Calculated properties

claudetite II (As2O3) | r²SCAN+rVV10 | isochoric specific heat at 298 K 0.477 J/(g K)
BiMg2SbSr [P3m1, no. 156] | r²SCAN+rVV10 | highest phonon frequency 274 cm-1 | highest longitudinal phonon frequency at gamma 257 cm-1 | mean phonon frequency 140 cm-1 | Debye temperature of the mean phonon frequency 269 K | widest phonon gap 33 cm-1 | zero point energy 26.1 meV/atom
B4CScTi2 [R-3m, no. 166] | GGA-PBEsol | resistivity at 300 K of a square wire 8 nm wide 24.4 μΩ cm
MgPd6In [I4mm] | r²SCAN | elastic constant (C11) 186 GPa | elastic constant (C12) 129 GPa | elastic constant (C13) 139 GPa | elastic constant (C33) 179 GPa | elastic constant (C44) 77.4 GPa | elastic constant (C66) 60.7 GPa
MnNb2Pd [P4/mmm, no. 123] | r²SCAN | unscreened plasma energy of free electrons 4.39 eV | least unscreened plasma energy over polarisations 2.21 eV | lowest plasmon 14.23 eV | plasmonic quality −ε1/ε2 at 633 nm 0.19 | sunlight absorbed by an opaque piece 36 % | daylight through a 10 nm film 16 %
CaF4Pb [P4/mmm, no. 123] | HSE06+BSE | binding energy of the lowest direct exciton 1.226 eV | energy of the lowest bright exciton 4.903 eV | refractive index at 589 nm with excitons 1.845
wurtzite AlN [P63mc], C on N's site next to Ge on Al's site | r²SCAN | lowest energy found relative to the nearest pair (charge 0, 3.08 Å apart) 0.97 eV | lowest energy found relative to the nearest pair (charge 0, 3.64 Å apart) 0.99 eV | lowest energy found relative to the nearest pair (charge 0, 4.37 Å apart) 1.03 eV
MgNi2O4 (101) surface [I41/a, no. 88], top layer a half-occupied layer of Ni, then Mg | r²SCAN | moment within spheres of topmost atoms (Ni) 1.44 μB